the gold fluoride AuF3 (space group R-3c) was studied in r2SCAN, where its crystal density equals 6.13 g/cm3. In experiments on AuF3 (P6122), the density is 6.75 g/cm³ (293 K).
Within HSE06+D3, Sm(OH)2Br (space group P2_1/m) is found to have a crystal density of 5.80 g/cm3 and a decomposition energy (negative if stable) of -46 meV per atom.
the silver indium tin antimonide Ag4In3SnSb4 (space group Pm) was studied in PBEsol, where its crystal density equals 8.353 g/cm3, its average nearest-neighbor distance ⟨d_NN⟩ equals 2.932 angstrom, its angle β between the conventional lattice vectors a and c equals 90.75 °, its mean In–neighbor distance (15 nearest neighbors) equals 3.394 angstrom and its mean Sn–neighbor distance (15 nearest neighbors) equals 3.402 angstrom.
cubic LaAlO3 (space group Pm-3m) was studied in r2SCAN+rVV10, where its crystal density equals 6.59 g/cm3, its decomposition energy (negative if stable) equals -100 meV per atom and its cohesive energy equals 6.99 eV per atom. Measurements on LaAlO3 (pseudocubic perovskite, R-3c) find a density of 6.51 g/cm³ (single crystal, 298 K).
Within r2SCAN, the manganese aluminum tin germanide Mn4AlSnGe (space group P4/nmm) is found to have a crystal density of 6.56 g/cm3, a cohesive energy of 3.48 eV per atom and a total DOS at the Fermi energy of 0.408 per eV per atom.
intermetallic HfRu2RhIn2 (space group P4/mmm) was studied in r2SCAN, where its crystal density equals 11.91 g/cm3, its decomposition energy (negative if stable) equals 33 meV per atom, its cohesive energy equals 5.38 eV per atom and its total DOS at the Fermi energy equals 0.29 per eV per atom.
intermetallic PbBi3 (space group R-3m) was studied in r2SCAN+D4, where its crystal density equals 10.15 g/cm3, its decomposition energy (negative if stable) equals 46 meV per atom and its total DOS at the Fermi energy equals 0.57 per eV per atom.
the lead copper tungsten oxide Pb2CuWO6 (space group C2/m) was studied in r2SCAN, where its crystal density equals 9.682 g/cm3, its average nearest-neighbor distance ⟨d_NN⟩ equals 2.038 angstrom, its length of lattice vector a equals 10.31 angstrom, its lattice parameter b equals 5.438 angstrom, its unit cell dimension c equals 5.456 angstrom and its angle β between the conventional lattice vectors a and c equals 121.8 °.
Ba3Sc(BO3)3 (space group R-3) was studied in r2SCAN, where its crystal density equals 4.79 g/cm3, its decomposition energy (negative if stable) equals -33 meV per atom and its cohesive energy equals 6.54 eV per atom.
the indium aluminum phosphide In3AlP4 (space group I-42m) was studied in r2SCAN, where its crystal density equals 4.23 g/cm3, its decomposition energy (negative if stable) equals 3 meV per atom and its cohesive energy equals 3.51 eV per atom.
CaZrSe3 (space group P2/m) was studied in r2SCAN, where its crystal density equals 4.36 g/cm3, its decomposition energy (negative if stable) equals 20 meV per atom and its cohesive energy equals 4.93 eV per atom.
intermetallic ScSn3 (space group Pm-3m) was studied in r2SCAN, where its crystal density equals 6.85 g/cm3, its decomposition energy (negative if stable) equals 147 meV per atom, its cohesive energy equals 3.66 eV per atom and its total DOS at the Fermi energy equals 0.62 per eV per atom.
Within r2SCAN+rVV10, the lithium copper nitride Li7Cu2N3 (space group R-3m) is found to have a crystal density of 2.84 g/cm3, a decomposition energy (negative if stable) of 12 meV per atom and a cohesive energy of 3.24 eV per atom.
Within r2SCAN+rVV10, amorphous 53.3SnO2·38ZnO·8.7In2O3 (remark: a learned potential made the glass) is found to have a mass per unit volume of 6.307 g/cm3, a modulus of elasticity in tension of 107.691 GPa, an average coordination number of the cations of 5.251, an average bond distance of 2.061 angstrom and a ΔE_form of -1.703 eV per atom.
the hafnium iridium antimonide Hf5Ir2Sb (space group I4/mcm) was studied in r2SCAN, where its crystal density equals 14.17 g/cm3, its cohesive energy equals 6.77 eV per atom and its total DOS at the Fermi energy equals 0.885 per eV per atom.
Gd12Al17Si3O45N3 (space group P1) was studied in r2SCAN, where its crystal density equals 6.00 g/cm3, its decomposition energy (negative if stable) equals 24 meV per atom and its cohesive energy equals 6.67 eV per atom.
the calcium gallium nitride Ca5Ga2N4 (space group Cmce) was studied in r2SCAN, where its crystal density equals 3.43 g/cm3, its decomposition energy (negative if stable) equals -10 meV per atom, its cohesive energy equals 4.14 eV per atom and its total DOS at the Fermi energy equals 0.22 per eV per atom. In experiments on Ca5Ga2N4 (phase not stated), the density is 3.42 g/cm³ (orthorhombic, X-ray density).
Within r2SCAN+rVV10, intermetallic ZrAu3 (space group Pmmn) is found to have a crystal density of 15.73 g/cm3, a decomposition energy (negative if stable) of -20 meV per atom, a cohesive energy of 4.91 eV per atom and a total DOS at the Fermi energy of 0.485 per eV per atom.
Within r2SCAN+rVV10, the platinum titanium fluoride PtTiF7 (space group P-1) is found to have a crystal density of 5.19 g/cm3 and a cohesive energy of 4.46 eV per atom.
Within rev-vdW-DF2, Rb2OsO2F4 (space group C2/m) is found to have a crystal density of 5.26 g/cm3 and a decomposition energy (negative if stable) of -26 meV per atom.
intermetallic La5Zn4 (space group C2/m) was studied in r2SCAN, where its crystal density equals 6.11 g/cm3.
AgZnSi3AsP4 (space group P1) was studied in r2SCAN, where its crystal density equals 3.85 g/cm3, its decomposition energy (negative if stable) equals 17 meV per atom and its cohesive energy equals 3.70 eV per atom.
the lanthanum scandium arsenide LaScAs (space group P4/nmm) was studied in r2SCAN+rVV10, where its crystal density equals 5.78 g/cm3.
Within r2SCAN, Ba2Mg4Cu6Si3 (space group R-3m) is found to have a crystal density of 4.85 g/cm3, a decomposition energy (negative if stable) of 59 meV per atom, a cohesive energy of 3.45 eV per atom and a total DOS at the Fermi energy of 0.24 per eV per atom.
Within r2SCAN+rVV10, the lanthanum manganese indium selenide La2MnInSe5 (space group Cmc2_1) is found to have a crystal density of 6.19 g/cm3.
Within r2SCAN, the indium gallium tantalum telluride InGaTa4Te4 (space group Pbam) is found to have a crystal density of 8.69 g/cm3, a decomposition energy (negative if stable) of 28 meV per atom, a cohesive energy of 4.99 eV per atom and a total DOS at the Fermi energy of 0.28 per eV per atom.
Ge3Se2S (space group P2_1/m) was studied in r2SCAN+rVV10, where its crystal density equals 4.42 g/cm3, its decomposition energy (negative if stable) equals 31 meV per atom, its cohesive energy equals 3.67 eV per atom and its total DOS at the Fermi energy equals 0.06 per eV per atom.
intermetallic Ti2PdAl3 (space group P6_3/mmc) was studied in r2SCAN, where its crystal density equals 4.98 g/cm3, its decomposition energy (negative if stable) equals -21 meV per atom, its cohesive energy equals 4.67 eV per atom and its total DOS at the Fermi energy equals 0.52 per eV per atom.
Within r2SCAN+rVV10, the indium titanium sulfide In2TiS3 (space group P2_1/m) is found to have a crystal density of 4.762 g/cm3, an average nearest-neighbor distance ⟨d_NN⟩ of 2.524 angstrom, a length of lattice vector a of 8.514 angstrom, a lattice parameter b of 3.550 angstrom, a unit cell dimension c of 8.764 angstrom and an angle β between the conventional lattice vectors a and c of 100.3 °.
palmierite-type Ba3(PO4)2 was studied in r2SCAN, where its crystal density equals 5.22 g/cm3, its decomposition energy (negative if stable) equals -144 meV per atom and its cohesive energy equals 5.89 eV per atom. In experiments on it, the density is 5.25 g/cm³.
Within r2SCAN+rVV10, Hg2Ir2O7 (space group Fd-3m) is found to have a crystal density of 11.32 g/cm3, a decomposition energy (negative if stable) of -48 meV per atom, a cohesive energy of 4.09 eV per atom and a total DOS at the Fermi energy of 0.44 per eV per atom.
Ga2B3N3P2 (space group I-4m2) was studied in r2SCAN, where its crystal density equals 4.458 g/cm3, its average nearest-neighbor distance ⟨d_NN⟩ equals 1.808 angstrom, its length of lattice vector a equals 3.013 angstrom, its unit cell dimension c equals 22.64 angstrom and its average distance from the Ga site to its 2 nearest neighbors equals 1.935 angstrom.